First-principles data

According to r2SCAN meta-GGA, Ag14Se9Sn2 in P-1 has a conventional cell volume of 584.8 Å³, a number of atoms in the cell of 25 and a volume per atom of 23.39 Å³.
According to r2SCAN+rVV10, TaTe2 in C2/m has a volume of the unit cell (Z = 4) of 330.7 Å³.
At the r2SCAN+rVV10 level, CLaN2O2Y in P2_1/m shows a cell volume V of 211.0 Å³ and a number of atoms in the cell of 14.
According to rSCAN, HK3Se in Pm-3m has a unit cell volume (5 atoms) of 134.4 Å³.
According to r2SCAN meta-GGA, MgPdAuZn in F-43m has a volume of the conventional unit cell of 248.2 Å³ and a number of formula units Z of 4.
According to DFT-LDA, chalcopyrite CdSnAs2 in I-42d has a cell volume (Z = 4) of 436.5 Å³ and a volume per atom of 27.28 Å³.
According to r2SCAN+U, TiTcO4 in P21/c has a unit cell volume of 129.2 Å³, a number of formula units Z of 2 and a volume per atom of 10.77 Å³.
At the r2SCAN meta-GGA level, AlHRbSb in P3m1 shows a unit-cell volume of 107.4 Å³, a number of atoms in the cell of 4 and a volume per atom of 26.84 Å³.
According to DFT (PBEsol), MgPb3Se6Sn2 in P3m1 has a volume of the conventional unit cell (Z = 1) of 316.7 Å³.
At the DFT (PBEsol) level, Ge5O24SiZn12 in P1 shows a unit cell volume (42 atoms) of 552.4 Å³.
At the PET-OMat-S+D3(BJ) (machine-learned potential) level, CdHgSe2 in P3m1 shows a volume of the unit cell of 116.6 Å³ and a number of formula units Z of 1.
At the r2SCAN meta-GGA level, CoIn2 in Fm-3m (remark: doubtful: a missing or small moment may come from starting with too little spin, or none) shows a volume of the conventional unit cell (12 atoms) of 232.0 Å³.
At the rVV10 level, ordered HfSe1.5S0.5 in P-3m1 shows a volume of the unit cell (12 atoms) of 301.1 Å³.
At the r2SCAN+rVV10 level, AgGa4InTe8 in C2 shows a cell volume of 885.1 Å³ and a number of atoms in the cell of 28.
At the r2SCAN meta-GGA level, BCrGa in Cmcm shows a unit cell volume of 122.8 Å³ and a number of atoms in the cell of 12.
According to r2SCAN+U, kosmochlor (CrNaO6Si2) has a volume of the conventional unit cell of 420.4 Å³, a number of atoms in the cell of 40 and a volume per atom of 10.51 Å³.
At the HSEsol level, In2O16Rb2Te6 in P-1 shows a unit cell volume of 449.0 Å³ and a number of atoms in the cell of 26.
At the PET-OMAD-S+D3(BJ) (machine-learned potential) level, Ba3H6N2Se12Sr in P-6 shows a unit cell volume of 512.1 Å³, a number of formula units Z of 1 and a volume per atom of 21.34 Å³.
At the MACE-MPA-0 (machine-learned potential) level, MoIr in R-3m shows a unit cell volume (hexagonal axes) of 90.04 Å³ and a number of formula units Z of 3.
According to DFT (PBEsol), Hf2N2Se in Immm has a unit cell volume of 170.9 Å³ and a number of atoms in the cell of 10.
At the Hartree-Fock level, CuGa2PSe2 in I-4m2 shows a unit-cell volume of 283.7 Å³ and a number of atoms in the cell of 12.
According to r2SCAN meta-GGA, AgCdZr in P6_3/mmc has a volume of the unit cell (Z = 2) of 119.9 Å³.
At the DFT (PBEsol) level, AcCs4Te8Y3 in C2/m shows a unit cell volume (Z = 2) of 1261 Å³ and a volume per atom of 39.42 Å³.
At the DFT (PBE) level, Ni7P8Si4 in C2/m shows a volume of the unit cell of 517.9 Å³, a number of formula units Z of 2 and a volume per atom of 13.63 Å³.
At the DFT-LDA level, CoRhTa2 in P4/mmm shows a volume of the unit cell of 56.63 Å³ and a number of formula units Z of 1.
At the DFT (PBEsol) level, AlCoCuNb in P4mm shows a cell volume of 52.07 Å³ and a number of atoms in the cell of 4.
At the AM05 level, antiperovskite Ba3SnO in Pm-3m shows a cell volume (5 atoms) of 160.0 Å³.
At the PET-OMat-S (machine-learned potential) level, Al9MoNiTa in R3 shows a cell volume V (hexagonal axes) of 552.5 Å³ and a number of formula units Z of 3.
At the r2SCAN meta-GGA level, Cu3Sn in P63/mmc shows a unit cell volume of 112.4 Å³ and a number of formula units Z of 2.
At the DFT (PBEsol) level, AuOSeY in R3m shows a cell volume V (hexagonal axes) of 221.7 Å³ and a number of formula units Z of 3.
According to OFR2, NbO in Pm-3m has a volume of the unit cell (Z = 3) of 74.06 Å³.
At the GFN1-xTB (tight binding) level, As3Ga2In5P4 in R3m shows a unit cell volume (hexagonal axes, Z = 3) of 1071 Å³ and a volume per atom of 25.50 Å³.